Computed values

When NbMoI$_8$ (#9) is calculated with r2SCAN+rVV10, the unit cell volume (40 atoms) is 1450 Å³.
When Hf$_2$Pd$_4$Cu$_3$ (#12) is calculated with r²SCAN, the volume of the unit cell is 268.4 Å³, the number of atoms in the cell is 18 and the volume per atom is 14.91 Å³.
When ordered Si$_{2.5}$Ge$_{0.5}$C$_2$ (#44) is calculated with LDA, the cell volume is 231.5 Å³ and the number of atoms in the cell is 20.
When AlTaO4 (I-4m2) is calculated with MACE-MPA-0 (machine-learned potential), the conventional cell volume is 141.6 Å³, the number of atoms in the cell is 12 and the volume per atom is 11.80 Å³.
We ran r²SCAN on CuH (P63mc) and found that its conventional cell volume (Z = 2) is 31.64 Å³.
When YRuZnSi2 (I-4m2) is calculated with PBEsol, the conventional cell volume is 161.0 Å³ and the number of formula units Z is 2.
We ran MACE-MPA-0 (machine-learned potential) on Zn$_5$CdSiO$_8$ (#71) and found that its volume of the unit cell is 330.8 Å³, its number of formula units Z is 2 and its volume per atom is 11.03 Å³.
When Fe$_5$MnPt$_6$ (#71) is calculated with PBEsol (remark: not the ground state), the unit cell volume (24 atoms) is 324.4 Å³.